[DFT (r2SCAN)] La4PN2 (space group No. 63): ρλ along the worst axis = 57.5 ×10⁻¹⁶ Ω m², degree of spin polarization of the current = -30 %
[DFT (r2SCAN)] MgTi2Ir2 (space group No. 127): ρλ along the worst axis = 15.0 ×10⁻¹⁶ Ω m²